{"compound": "GeS", "space_group": "P3m1", "system": "sheet, 3 layers", "method": "rVV10", "cleavage energy [J/m2]": 0.53}
{"compound": "CaPS3", "space_group": "C2/m", "system": "sheet, 2 layers", "method": "rev-vdW-DF2", "cleavage energy [J/m2]": 0.23}
{"compound": "ordered GaSe₀.₇₅S₀.₂₅", "space_group": "C2/m", "system": "two-dimensional crystal, 3 layers", "method": "rVV10", "cleavage energy [J/m2]": 0.33}
{"compound": "CuAs₂Se", "space_group": "P3m1", "system": "two-dimensional crystal, 2 layers", "method": "r2SCAN+D3(BJ)", "cleavage energy [J/m2]": 0.87}
{"compound": "TaVMo₂O₁₁", "space_group": "R3m", "system": "two-dimensional crystal, 1 layer", "method": "rev-vdW-DF2", "cleavage energy [J/m2]": 0.43}
{"compound": "ZrSnS2Se2", "space_group": "C2/m", "system": "sheet, 3 layers", "method": "r2SCAN+D3(BJ)", "cleavage energy [J/m2]": 0.32}
{"compound": "YBiO₂I₂", "space_group": "P4mm", "system": "two-dimensional crystal, 2 layers", "method": "rVV10", "cleavage energy [J/m2]": 0.35}
{"compound": "Hf₂TiS₅Se", "space_group": "Cm", "system": "two-dimensional crystal, 1 layer", "method": "rVV10", "cleavage energy [J/m2]": 0.39}
{"compound": "In₂GaTeSe₂", "space_group": "Cm", "system": "two-dimensional crystal, 2 layers", "method": "PET-OMat-S+D3(BJ) (machine-learned potential)", "cleavage energy [J/m2]": 0.31}
{"compound": "SbAsO₃", "space_group": "P2₁/c", "system": "two-dimensional crystal, 3 layers", "method": "HSE06+D3", "cleavage energy [J/m2]": 0.25}
{"compound": "AlPS4", "space_group": "C2/m", "system": "sheet, 2 layers", "method": "PET-OMat-S+D3(BJ) (machine-learned potential)", "cleavage energy [J/m2]": 0.32}
{"compound": "Ag2RuBr6", "space_group": "R-3", "system": "sheet, 1 layer", "method": "BEEF-vdW", "cleavage energy [J/m2]": 0.18}
{"compound": "chromium selenide bromide", "space_group": "P3m1", "system": "two-dimensional crystal, 1 layer", "method": "r2SCAN+rVV10", "cleavage energy [J/m2]": 0.28}
{"compound": "La₂GeI₂", "space_group": "P3̄m1", "system": "two-dimensional crystal, 3 layers", "method": "r2SCAN+rVV10", "cleavage energy [J/m2]": 0.20}
{"compound": "Be₂H₃BO₅", "space_group": "P1", "system": "two-dimensional crystal, 1 layer", "method": "r2SCAN+D3(BJ)", "cleavage energy [J/m2]": 2.07}
{"compound": "ThOI₂", "space_group": "R3m", "system": "two-dimensional crystal, 4 layers", "method": "rVV10", "cleavage energy [J/m2]": 0.34}